Simulation summary

When Au4V (#87) is calculated with DFT (r2SCAN), the mean phonon frequency (V) is 176 cm-1 and the mean phonon frequency (Au) is 91 cm-1.